DFT results

hybrid DFT (HSE06) gives tetragonal Br1 Cs1 I2 Pb1 (space group I4/mcm, tetragonal) a theoretical minimum direct energy gap of 2.15 eV, a theoretical band gap in the presence of spin-orbit coupling of 0.88 eV and a theoretical direct band gap with SOC of 0.88 eV.

DFT (r2SCAN) gives monoclinic Ca5 N6 Si2 (space group C2/c, monoclinic) a frequency of the strongest IR mode of 852 cm^-1, an IR intensity of the most intense mode of 2334 km/mol, a ΣI_IR of 13530 km/mol and a highest infrared-active longitudinal optical mode frequency of 946 cm^-1.

HSE06 + spin-orbit coupling predicts that n-type carriers in triclinic Cu2 O4 W1 (space group P-1, triclinic) (remark: The electrons are so heavy that they may hop rather than move in bands, which the calculation assumes) has a Seebeck coefficient α for a doping density of 1e+18/cm³ at 900 K of -793 μV/K, a Seebeck coefficient α for a doping density of 1e+19/cm³ at 900 K of -595 μV/K, a Seebeck coefficient α for a doping density of 1e+20/cm³ at 900 K of -396 μV/K and a Seebeck coefficient α for a doping density of 1e+21/cm³ at 900 K of -197 μV/K.

DFT (r2SCAN) predicts that triclinic Mo1 Ta3 W1 (space group P-1, triclinic) has a bulk modulus B0 of 235 GPa.